Calculated properties

| formula | symmetry | case | theory | remark | result |
|---|---|---|---|---|---|
| low quartz (SiO₂) | - | Hf substitutional on Si adjacent to a Zr substitutional on Si (Hf_{Si}–Zr_{Si}) | HSE06 | - | M_tot (q = +1) 1 μB; M_tot (q = 0) 0 μB; M_tot (q = -1) 1 μB |
| diamond cubic Si | - | In substitutional adjacent to a Si interstitial (In_{Si}–Siᵢ) | HSE06 | - | M_tot (q = +1) 0 μB; M_tot (q = 0) 1 μB |
| InGaZnO4 | P2/m | Sn on In's site next to a vacancy of Ga, an ordered alloy | HSE06 | the host may rearrange around Sn_In–v_Ga(+1) | M_tot (q = +1) 1 μB |
| diamond-cubic Ge | Fd-3m, #227 | B substitutional adjacent to a C substitutional (B_{Ge}–C_{Ge}) | HSE06 | - | M_tot (q = -1) 0 μB |
| monoclinic HfO₂ | - | interstitial Cu (Cuᵢ) | HSE06 | - | M_tot (q = +3) 0 μB; M_tot (q = +2) 1 μB; M_tot (q = +1) 0 μB; M_tot (q = -1) 0 μB |
| ordered Hf₀.₅Zr₀.₅O₂ | Pc, #7 | Al substitutional on Hf adjacent to a Ga substitutional on Hf (Al_{Hf}–Ga_{Hf}), ordered alloy | HSE06 | the host may rearrange around Al_Hf–Ga_Hf(0) | M_tot (q = 0) 0 μB |
| bixbyite Sc₂O₃ | - | N substitutional on O adjacent to a Sc vacancy (N_{O}–V_{Sc}) | HSE06 | - | M_tot (q = +4) 0 μB; M_tot (q = +2) 0 μB; M_tot (q = +1) 1 μB; M_tot (q = 0) 2 μB; M_tot (q = -3) 1 μB; M_tot (q = -4) 0 μB |
| BN | F-43m | C on B's site next to a vacancy of N | HSE06 | C_B–v_N(-2) can rearrange into a lower defect; the host may rearrange around C_B–v_N(-2); C_B–v_N can rearrange into a lower defect | M_tot (q = -2) 0 μB |